ordered Mg0.5Cd0.5S0.5Se0.5 in P63mc; HISS; cell volume V (8 atoms): 204.0 Å³
SrMnFe3O7 in Cc; r2SCAN+U; cell volume V (48 atoms): 620.2 Å³; volume per atom: 12.92 Å³
Nb3Al2Mo3 in Immm; r2SCAN; cell volume V: 261.7 Å³; number of atoms in the cell: 16
Mg3NSb in Pm-3m; HSE06; cell volume V (5 atoms): 81.53 Å³
SiSn in Pmma; PET-OMAD-S (machine-learned potential); cell volume V: 106.6 Å³; number of formula units Z: 2
Rh in C2/m; r2SCAN; cell volume V: 1286 Å³; number of atoms in the cell: 92
PbZrO3 in Amm2; RPBE; cell volume V: 154.1 Å³; number of atoms in the cell: 10; volume per atom: 15.41 Å³
ordered Al0.2Ga0.8P0.2As0.8 in Cm; PBEsol+D3; cell volume V (20 atoms): 445.3 Å³; volume per atom: 22.26 Å³
TlCl in Cmcm; PBEsol; cell volume V (8 atoms): 232.2 Å³
LiMg2AlTeSe3 in Pmn21; r2SCAN+rVV10; cell volume V: 419.2 Å³; number of atoms in the cell: 16; volume per atom: 26.20 Å³
Ba3HfSnPbO9 in P3m1; MACE-MPA-0+D3(BJ) (machine-learned potential); cell volume V (Z = 1): 225.1 Å³; volume per atom: 15.00 Å³
LiPaTa2O8 in C2/m; r2SCAN; cell volume V (Z = 2): 304.8 Å³; volume per atom: 12.70 Å³
Ti2OsO6 in Pbcn; r2SCAN; cell volume V: 375.8 Å³; number of formula units Z: 4
CaZrAs in P4/nmm; r2SCAN; cell volume V (Z = 2): 140.2 Å³; volume per atom: 23.37 Å³
TaWMoAs3 in Amm2; PBEsol; cell volume V (Z = 2): 195.7 Å³
Sc2C in R-3m; PBE; cell volume V (hexagonal axes): 160.2 Å³; number of atoms in the cell: 9; volume per atom: 17.80 Å³
Al2SbBi in R-3m; SOGGA; cell volume V (hexagonal axes, Z = 3): 287.3 Å³; volume per atom: 23.95 Å³
Nb2B in R-3m; r2SCAN; cell volume V (hexagonal axes): 256.6 Å³; number of atoms in the cell: 18
Cu3AgO4 in Cmmm; r2SCAN; cell volume V (Z = 2): 186.4 Å³
BC8 C; PBEsol; cell volume V (16 atoms): 87.84 Å³
K6MgO4 in P63mc; HSE06; cell volume V: 411.8 Å³; number of atoms in the cell: 22
In2SeS in Pmn21; PBE; cell volume V: 219.3 Å³; number of formula units Z: 2
Sn4Te3Se in Pm-3m; PET-MAD-S 1.6 (machine-learned potential); cell volume V: 250.8 Å³; number of atoms in the cell: 8
ordered Ga0.75Al0.25Sb in Amm2; r2SCAN; cell volume V (16 atoms): 464.1 Å³
TlFe(CO3)2 in R-3; r2SCAN; cell volume V (hexagonal axes): 387.6 Å³; number of formula units Z: 3
SrCdHf2O6 in Pmc21; r2SCAN; cell volume V (20 atoms): 260.8 Å³
BaLaNi2As2 in P-3m1; SevenNet-l3i5 (machine-learned potential); cell volume V: 134.8 Å³; number of formula units Z: 1
NbCr5 in Cmmm; PBEsol; cell volume V (12 atoms): 146.8 Å³
Hf2IrPdSi2 in Pmn21; r2SCAN; cell volume V: 190.0 Å³; number of atoms in the cell: 12
CsLiMgH4 in P63; r2SCAN; cell volume V (Z = 2): 262.6 Å³
ordered Zr1.5Ti0.5CdAu in P21/m; PBEsol; cell volume V: 311.8 Å³; number of atoms in the cell: 16
A15 Nb3Ge in Pm-3n; PBEsol; cell volume V (8 atoms): 132.6 Å³